Calculated properties

r2SCAN, harmonic, at constant volume run on FeBe2 (space group Fd-3m) finished: harmonic vibrational heat capacity at 298 K calculated with r2SCAN = 51.3 J/(mol K)
r2SCAN+rVV10, harmonic, at constant volume run on AgHgCdInS4 (space group I-4) finished: harmonic vibrational heat capacity at 298 K calculated with r2SCAN = 185.6 J/(mol K)
r2SCAN, harmonic, at constant volume run on TiCo4BeGa2 (space group P4/mmm) finished: harmonic vibrational heat capacity at 298 K calculated with r2SCAN = 176.8 J/(mol K)
r2SCAN, harmonic, at constant volume run on NiRu3Ga4 (space group Pmmm) finished: harmonic vibrational heat capacity at 298 K calculated with r2SCAN = 187.2 J/(mol K)
r2SCAN, harmonic, at constant volume run on BaSnAs2 (space group I4/mcm) finished: harmonic vibrational heat capacity at 298 K calculated with r2SCAN = 96.4 J/(mol K)
r2SCAN, harmonic, at constant volume run on Sc3HfN4 (space group Pm-3m) finished: harmonic vibrational heat capacity at 298 K calculated with r2SCAN = 150.4 J/(mol K)
r2SCAN, harmonic, at constant volume run on Co3Ni (space group P63/mmc) finished: harmonic vibrational heat capacity at 298 K calculated with r2SCAN = 90.8 J/(mol K)
r2SCAN, harmonic, at constant volume run on Ti2Nb3Co4CuGe5 (space group I-4m2) finished: harmonic vibrational heat capacity at 298 K calculated with r2SCAN = 339 J/(mol K)
r2SCAN, harmonic, at constant volume run on NaGaGe2O6 (space group C2/c) finished: harmonic vibrational heat capacity at 298 K calculated with r2SCAN = 184 J/(mol K)
r2SCAN+rVV10, harmonic, at constant volume run on Hf4Be2GeSiTe2 (space group Pmm2), element: Ge finished: harmonic vibrational heat capacity at 298 K calculated with r2SCAN = 216 J/(mol K)
r2SCAN+rVV10, harmonic, at constant volume run on AgCuIn2Te4 (space group I-42m), element: Cu finished: harmonic vibrational heat capacity at 298 K calculated with r2SCAN = 193.6 J/(mol K)
r2SCAN, harmonic, at constant volume run on Nb2AlC MAX phase finished: harmonic vibrational heat capacity at 298 K calculated with r2SCAN = 80.4 J/(mol K) [expt.: heat capacity = 86 J/(mol K) (ceramic, 298 K)]
r2SCAN, harmonic, at constant volume run on RuB (space group P-6m2) finished: harmonic vibrational heat capacity at 298 K calculated with r2SCAN = 36.8 J/(mol K)
r2SCAN, harmonic, at constant volume run on CdIn7 (space group Fm-3m) finished: harmonic vibrational heat capacity at 298 K calculated with r2SCAN = 197.6 J/(mol K)
r2SCAN, harmonic, at constant volume run on La4As3Se (space group Cmmm), element: Se finished: harmonic vibrational heat capacity at 298 K calculated with r2SCAN = 193.6 J/(mol K)
r2SCAN, harmonic, at constant volume run on BaSnF6 (space group R-3), element: Sn finished: harmonic vibrational heat capacity at 298 K calculated with r2SCAN = 170.4 J/(mol K)